Calculated properties

| formula | symmetry | theory | cell volume [Å³] | number of atoms in the cell | volume per atom [Å³] |
|---|---|---|---|---|---|
| LaAuZn2Sn | I4mm | AM05 | 215.0 | 10 | 21.50 |